Computed values

Cu2AlGaSe2Te2 (C2) by r²SCAN => conventional cell volume (16 atoms) 391.9 Å³
MoRe2B (Cmcm) by GGA-PBEsol => conventional cell volume 198.4 Å³, number of formula units Z 4
delafossite CuTaN2 (R-3m) by r²SCAN => conventional cell volume (hexagonal axes, Z = 3) 149.1 Å³, volume per atom 12.43 Å³
zinc-blende GeC (F-43m) by r²SCAN => conventional cell volume 95.28 Å³, number of atoms in the cell 8
Cd4ZnSe5 (R3m) by r²SCAN => conventional cell volume (hexagonal axes, 30 atoms) 826.8 Å³, volume per atom 27.56 Å³
Ag2In2TeS3 (C2) by r²SCAN => conventional cell volume 426.9 Å³, number of formula units Z 2, volume per atom 26.68 Å³
BaCa2Mg (Fm-3m) by r²SCAN => conventional cell volume 620.2 Å³, number of formula units Z 4
Mn2VCl6 (R-3) by GGA-PBE => conventional cell volume (hexagonal axes) 702.8 Å³, number of atoms in the cell 27
tolovkite (IrSbS) (P213) by HSE06 => conventional cell volume (Z = 4) 220.0 Å³
Al2NP (P3m1) by GGA-PBE => conventional cell volume (Z = 1) 61.07 Å³, volume per atom 15.27 Å³
LaScSb (I4/mmm) by r²SCAN+rVV10 => conventional cell volume (Z = 4) 343.7 Å³, volume per atom 28.64 Å³
SiPd2 (I4/mmm) by r²SCAN => conventional cell volume 84.28 Å³, number of formula units Z 2, volume per atom 14.05 Å³
PbGe5SiC (Pmm2) by PET-OMAD-S (machine-learned potential) => conventional cell volume (8 atoms) 166.7 Å³
La3Zr (I4/mmm) by r²SCAN => conventional cell volume (8 atoms) 257.7 Å³
TiNb2WN4 (Pmm2) by mBEEF => conventional cell volume (Z = 1) 80.43 Å³
Ba2Sr2Bi3SnO12 (R-3) by r²SCAN+rVV10 => conventional cell volume (hexagonal axes) 921.0 Å³, number of formula units Z 3, volume per atom 15.35 Å³
Co2C (Pbcn) by r²SCAN => conventional cell volume 106.3 Å³, number of formula units Z 4
Na3PO4 (I-42m) by MACE-MPA-0 (machine-learned potential) => conventional cell volume (Z = 2) 224.7 Å³
NaAuS2 (Pmmm) by LDA => conventional cell volume 84.32 Å³, number of formula units Z 1
Hg2Cd3S4Se (R3m) by HISS => conventional cell volume (hexagonal axes) 776.0 Å³, number of formula units Z 3, volume per atom 25.87 Å³
Tl5GaF8 (F-43m) by r²SCAN => conventional cell volume 1273 Å³, number of formula units Z 4, volume per atom 22.73 Å³
Mn3In2TeO12 (C2) by r²SCAN => conventional cell volume (Z = 2) 390.6 Å³, volume per atom 10.85 Å³
Cd2SnGeP4 (P1) by PET-OMat-S+D3(BJ) (machine-learned potential) => conventional cell volume (16 atoms) 381.5 Å³, volume per atom 23.84 Å³
Ga2AsBi (I-42d) by SCAN => conventional cell volume (16 atoms) 430.2 Å³
Al2Ga2NAs3 (Pmm2) by GFN1-xTB (tight binding) => conventional cell volume 157.1 Å³, number of formula units Z 1
CdTiTeO6 (P21) by r²SCAN => conventional cell volume (18 atoms) 216.2 Å³, volume per atom 12.01 Å³
Ta3V6MnSi2 (P3m1) by r²SCAN => conventional cell volume 172.2 Å³, number of formula units Z 1, volume per atom 14.35 Å³
Mn2CoPd (Fm-3m) by r²SCAN => conventional cell volume 215.4 Å³, number of atoms in the cell 16
Zr6FeBi2 (P-62m) by r²SCAN-L => conventional cell volume 199.4 Å³, number of formula units Z 1
Li2SnGeSe4 (I-42m) by HSE06 => conventional cell volume 371.7 Å³, number of atoms in the cell 16
GaAlP2 (Pmm2) by PET-MAD-S 1.6 (machine-learned potential) => conventional cell volume 81.55 Å³, number of atoms in the cell 4
B20 RuGe (P213) by r²SCAN => conventional cell volume 115.1 Å³, number of formula units Z 4